Calculated properties

With DFT-r2SCAN, we obtain for NbBa3KO6 (R-3c) (at 600 K) a lattice thermal conductivity along the a axis of 1.5 W/m·K, a lattice contribution to the b-axis thermal conductivity of 1.5 W/m·K and a lattice part of the thermal conductivity along c of 1.6 W/m·K. Calculations on SrSnB2S6 (R-3) (at 300 K) with DFT-r2SCAN yield a frequency ω at which the normalized cumulative κL reaches 50% of 37 cm⁻¹ and a frequency ω at which the normalized cumulative κL reaches 90% of 113 cm⁻¹. Calculations on NiRh4CuAl2 (P4/mmm) with DFT-r2SCAN yield a bulk elastic modulus of 217 GPa. Calculations on ZnAgYCa (P4mm) with DFT-r2SCAN yield an Ag-site Vzz of -2.94 ×10²¹ V/m², a silver electric field gradient (EFG) asymmetry parameter of 0.00, a Zn-site Vzz of 0.73 ×10²¹ V/m², a zinc electric field gradient (EFG) asymmetry parameter of 0.00, an unsigned quadrupole coupling constant (QCC) of Zn of 2.14 MHz and a position of the highest-frequency peak in the zinc NQR spectrum of 0.643 MHz. Calculations on the (001) surface plane of SnPdSrGe2 (I4mm) (outermost layer a half layer of Sr, subsurface Sn) with DFT-r2SCAN yield a work function Φ of 2.95 eV. Calculations on Al3NAs2 (I-4m2) (+3% biaxial strain in the (001) plane) with DFT-HSE06 yield a theoretical electronic band gap of 1.43 eV. With DFT-r2SCAN, we obtain for the (10-14) surface plane of Al2Pt3Zr (P63/mmc) (outermost layer Al, subsurface Pt) a perpendicular relaxation of the outermost aluminum atoms away from the slab's central plane of -0.10 Å. Calculations on Au4NiMg2 (I4/mmm) with DFT-r2SCAN yield a L* of 87, a CIELAB red-green coordinate a* of -2, a CIE 1976 b* coordinate of 0.00 and a metric chroma C*ab of 2. With DFT-r2SCAN, we obtain for a neutral vacancy on the Li sublattice in TlLi2 (Cmcm) (site 4c at 0 0.08 0.25, Li-rich) an unrelaxed formation energy E_f of 1.02 eV. With DFT-HSE06, we obtain for Cu at the In position in amorphous InGaZnO (atomic ratio In:Ga:Zn:O = 14.3:14.3:14.3:57.1) (mean over sites) (remark: this method missed its lab check; a learned potential made the glass) a vertical CTL (0 → -1) vs. VBM of 2.30 eV, a vertical transition level (0 → -1), depth below the conduction band minimum of 0.39 eV, a vertical CTL (-1 → 0) vs. VBM of 0.23 eV, a vertical transition level (-1 → 0), depth below the conduction band minimum of 2.49 eV, a vertical CTL (-2 → -1) vs. VBM of 2.03 eV and a vertical transition level (-2 → -1), depth below the conduction band minimum of 0.66 eV. Calculations on BaNiP2O8 (C2/m) with r2SCAN+U yield an unsigned quadrupole coupling constant (QCC) of Ni of 4.17 MHz, a position of the highest-frequency peak in the nickel NQR spectrum of 2.20 MHz, a P-site Vzz of -2.16 ×10²¹ V/m² and a phosphorus electric field gradient (EFG) asymmetry parameter of 0.28. Calculations on conduction electrons in cubic perovskite cesium magnesium fluoride with r2SCAN + spin-orbit coupling yield a S (600 K, doping 1e+18 cm⁻³) of -480 μV/K, a S (600 K, doping 1e+19 cm⁻³) of -285 μV/K and a S (600 K, doping 1e+20 cm⁻³) of -114 μV/K. Calculations on FeWTa2 (P4/mmm) (no spin) with DFT (LDA) yield a volume per atom of 14.9 A^3/atom. Calculations on holes in Sr2CaAsN (Imma) with r2SCAN + spin-orbit coupling (remark: The undoped crystal's own electrons and holes change the coefficient by 10 μV/K or more up to 10¹⁸ per cm³ at 900 K, and the second set's often at heavier doping and lower temperature too. Those values hang on the gap, and on giving electrons and holes the same relaxation time. r2SCAN usually makes a gap too narrow. HSE06 gives these bands a gap of 1.09 eV) yield a S (600 K, doping 1e+18 cm⁻³) of 530 μV/K, a S (600 K, doping 1e+19 cm⁻³) of 339 μV/K, a S (600 K, doping 1e+20 cm⁻³) of 184 μV/K and a S (600 K, doping 1e+21 cm⁻³) of 102 μV/K. Calculations on Sn2CoNb6 (P-62m) with DFT-r2SCAN yield a magnitude of ms(Co) with SOC of 0.59 Bohr magnetons. With r2SCAN+rVV10, we obtain for TaTlPS5 (C2/m) a theoretical minimum direct band gap with spin-orbit coupling of 0.57 eV. With r2SCAN+rVV10, we obtain for cubic CaSe(100) covered by fcc Au(100) (remark: this method failed a lab check: work of separation) an interfacial work of separation of 0.970 J/m^2. With DFT-r2SCAN, we obtain for GdB2C2 (P4/mbm) a proportion of the positive part of the thermal expansion coefficient α at 300 K cancelled by phonons with Grüneisen parameter γ < 0, from the r2SCAN functional of 0.00 %, a mean linear thermal expansion coefficient at 300 K within the full quasi-harmonic approximation (r2SCAN) of 6.0 10⁻⁶/K and a Young's modulus times the square of the r2SCAN mean linear thermal expansion coefficient at 300 K of 10.8 J/(m³ K²). Calculations on Au4Mg3 (R-3) with DFT-r2SCAN yield a Mg-site Vzz of -0.39 ×10²¹ V/m², a magnesium electric field gradient (EFG) asymmetry parameter of 0.36, an unsigned quadrupole coupling constant (QCC) of Mg of 1.90 MHz and a position of the highest-frequency peak in the magnesium NQR spectrum of 0.555 MHz. With r2SCAN+rVV10, we obtain for InSbTe2 (R3m) (remark: may be too low, without LO-TO splitting) a highest lattice vibrational frequency of 159 cm⁻¹. With r2SCAN with HSE06 band edges, we obtain for Si at the P position in IrPTe (Pbca) an acceptor ionization energy (−1/0) of 0.02 eV and an Ec − ε(−1/0) of 1.51 eV. Calculations on Sn2SbAs (R3m) with r2SCAN+rVV10 yield a real part ε1 of the complex permittivity for 633 nm light of -20 and an imaginary part of the dielectric function at 633 nm of 37. Calculations on NiFe3Nb2 (P63/mmc) with DFT-r2SCAN yield a PDOS(EF) of niobium 4d orbitals per eV per atom of Nb of 1.09, a PDOS(EF) of iron 3d orbitals per eV per atom of Fe of 0.65 and a PDOS(EF) of nickel 3d orbitals per eV per atom of Ni of 0.95. Calculations on PdNa3H4 (Pmn21) with DFT-r2SCAN yield a per-atom electron population of the occupied Pd(4d) states of 9.3, a band center ε_4d − EF of occupied Pd states of -4.05 eV, a per-atom electron population of the occupied H(1s) states of 1.4 and a band center ε_1s − EF of occupied H states of -5.12 eV. Calculations on Zn4FeTi5 (P4/mmm) with DFT-r2SCAN yield an avg. spin mag. moment per Fe integration sphere of 1.64 Bohr magnetons. Calculations on a neutral vacancy on the Y sublattice in Al4V2Y (I4/mmm) (28-atom cell) with DFT-PBEsol yield a density of states within about 0.4 eV of the Fermi energy of 0.760 states/eV per atom. Calculations on WTi2MgPb4O12 (I4/mmm) with DFT-r2SCAN yield a hole effective mass in the ab plane of 0.54 m_e and a hole effective mass along [001] of 0.47 m_e. With DFT-r2SCAN, we obtain for MoZnN2 (P63/mmc) (+1.5% biaxial strain in the (10-10) plane) a frequency of the lowest Γ-point optical mode (negative values denote imaginary frequencies) of 54.69 cm⁻¹. Calculations on In6AgSr (P4/mmm) with DFT-r2SCAN yield a volume per atom of 27.2 A^3/atom. With r2SCAN+U, we obtain for Cu2EuSi2 (I4/mmm) a ΘCW of -40 K. With DFT-r2SCAN, we obtain for Al3ZnSc2 (P63/mmc) an elastic modulus c11 of 190 GPa, an elastic modulus c12 of 41.5 GPa, an elastic modulus c13 of 51.3 GPa, an elastic modulus c33 of 166 GPa and an elastic modulus c44 of 67.4 GPa. With DFT-HSE06, we obtain for GaCuSeS (I212121) a κL along a at 300 K (HSE06, BTE) of 6.30 W/m·K, a HSE06-BTE κl ∥ b at 300 K of 6.61 W/m·K, a HSE06 lattice thermal conductivity κ_lat in the c direction at 300 K from the phonon Boltzmann equation of 6.71 W/m·K, a κ-weighted median phonon MFP (HSE06, BTE, 300 K) of 149.4 nm, a direction-averaged LTC in the isotopically pure limit at 300 K (phonon BTE at the HSE06 level) of 6.59 W/m·K and a HSE06-BTE ratio of four-phonon to total scattering for heat-conducting modes at T = 300 K of 13.0 %.